First-principles data

Compound	Symmetry	Theory	Remark	Result
CaY3In4	R-3m	r2SCAN+rVV10	-	unit-cell volume (hexagonal axes) 634.3 Å³; number of atoms in the cell 24
Pb2P3O10	Cm	r2SCAN	-	unit cell volume 399.3 Å³; number of formula units Z 2
Mn5Fe5Si6	Amm2	r2SCAN	-	unit cell volume 384.6 Å³; number of atoms in the cell 32
stannite-type Cu₂ZnSnS₄	-	HSE06	-	unit-cell volume (Z = 2) 321.5 Å³
IrCo₂Al₄	Cmmm, #65	OFR2	-	volume of the conventional unit cell 187.4 Å³; number of atoms in the cell 14
Pd₂As	Cmc2₁, #36	r2SCAN	-	volume of the unit cell 375.4 Å³; number of formula units Z 8; volume per atom 15.64 Å³
LaCuGa₂Al	I4̄m2, #119	r2SCAN	-	cell volume V 191.5 Å³; number of formula units Z 2; volume per atom 19.15 Å³
TlC4F	P1	r2SCAN+rVV10	-	volume of the conventional unit cell (18 atoms) 255.8 Å³; volume per atom 14.21 Å³
Si₅O₄Se₆	I4̄, #82	r2SCAN	-	unit cell volume 836.7 Å³; number of atoms in the cell 30; volume per atom 27.89 Å³
HfAuCu₄	F4̄3m, #216	PBEsol	-	cell volume V (Z = 4) 321.8 Å³
HgZn₅Se₆	P3m1, #156	r2SCAN	-	cell volume V 285.3 Å³; number of formula units Z 1
Hf₂CN	Pnnm, #58	WC	-	conventional cell volume (8 atoms) 95.37 Å³; volume per atom 11.92 Å³
YBi3O4Se2	Amm2	PET-MAD-S 1.6 (machine-learned potential)	-	unit-cell volume 367.7 Å³; number of atoms in the cell 20
MnHfSi	Cmcm, #63	r2SCAN	doubtful	unit cell volume (Z = 4) 183.4 Å³
SnGe₃Si₄C₈	R3m, #160	PET-MAD-S 1.6 (machine-learned potential)	-	volume of the conventional unit cell (hexagonal axes) 559.6 Å³; number of formula units Z 3
PdSbSe	Pmn2₁, #31	PBEsol	-	unit cell volume 130.9 Å³; number of formula units Z 2